[r²SCAN] NbAsS (Immm): lowest optical phonon at the zone centre (negative if imaginary) = 40.17 cm⁻¹
[r²SCAN] As7NSi4 (R3, No. 146): lowest optical phonon at the zone centre (negative if imaginary) = 99.30 cm⁻¹
[r²SCAN] RhRuAl2 (Fm-3m), on the lattice of RhCoAl2: lowest optical phonon at the zone centre (negative if imaginary) = 255.4 cm⁻¹
[PET-OMAD-S (machine-learned potential)] S3SeSiZn2 (P1, No. 1): lowest optical phonon at the zone centre (negative if imaginary) = 88.27 cm⁻¹
[r²SCAN] ordered Al0.6Ga0.4Sb0.4As0.6 (Cm, No. 8): lowest optical phonon at the zone centre (negative if imaginary) = 56.84 cm⁻¹
[GGA-PBEsol] CdGePBi (I212121): lowest optical phonon at the zone centre (negative if imaginary) = 29.01 cm⁻¹
[PET-MAD-S 1.6 (machine-learned potential)] La2NSeF (C2/m): lowest optical phonon at the zone centre (negative if imaginary) = 61.32 cm⁻¹
[GGA-PBEsol] OSb2Sr4 (I4mm, No. 107): lowest optical phonon at the zone centre (negative if imaginary) = 67.72 cm⁻¹